DFT results

We ran optB88-vdW on Co<sub>2</sub>NbZr<sub>2</sub> (space group Immm) and found that its conventional cell volume is 169.0 Å³ and its number of atoms in the cell is 10.
We ran PBEsol on AuPt<sub>3</sub> (space group P4/mmm) and found that its conventional cell volume (4 atoms) is 61.96 Å³.
We ran r2SCAN on SrS3 (space group Pc) and found that its unit cell volume is 201.5 Å³, its number of formula units Z is 2 and its volume per atom is 25.19 Å³.
We ran SevenNet-l3i5 (machine-learned potential) on CaNi<sub>2</sub>Si<sub>2</sub> (space group I4/mmm) and found that its unit-cell volume (10 atoms) is 153.6 Å³ and its volume per atom is 15.36 Å³.
We ran AM05 on Ba<sub>3</sub>Sr (space group Fm-3m) and found that its cell volume V (16 atoms) is 939.5 Å³.
We ran r2SCAN on sodium bismuth tetrafluoride (space group P3) and found that its unit-cell volume is 236.0 Å³ and its number of atoms in the cell is 18.
We ran SevenNet-l3i5 (machine-learned potential) on HfIn<sub>2</sub>O<sub>7</sub>Si (space group Cm) and found that its cell volume V (22 atoms) is 307.9 Å³.
We ran PBEsol on L12 Au<sub>3</sub>Pt and found that its unit cell volume is 65.88 Å³, its number of formula units Z is 1 and its volume per atom is 16.47 Å³.
We ran rVV10 on GeSnTe<sub>2</sub> (space group P4/mmm) and found that its unit cell volume is 125.5 Å³ and its number of formula units Z is 1.
We ran PET-OMat-S (machine-learned potential) on La2CuSi3 (space group P-6m2) and found that its unit cell volume is 128.6 Å³ and its number of formula units Z is 1.
We ran r2SCAN on NTa<sub>2</sub>Ti (space group P4/nmm) and found that its volume of the conventional unit cell (8 atoms) is 113.0 Å³.
When AlLiO<sub>6</sub>Si<sub>2</sub> (space group C2) is calculated with r2SCAN, the cell volume (20 atoms) is 254.6 Å³.
When silicon(IV) sulfide (space group P2<sub>1</sub>/c) is calculated with HSE06+D3, the conventional cell volume (Z = 4) is 262.4 Å³.
We ran HSE06 on Ta3Zr2Fe2 (space group C2/m) and found that its unit cell volume is 243.5 Å³, its number of atoms in the cell is 14 and its volume per atom is 17.39 Å³.
When La2N3 (space group P-3m1) is calculated with r2SCAN, the unit cell volume (Z = 1) is 86.31 Å³.
When Hg<sub>4</sub>In<sub>5</sub>Te (space group R-3m) is calculated with r2SCAN+rVV10, the unit-cell volume (hexagonal axes) is 806.1 Å³ and the number of atoms in the cell is 30.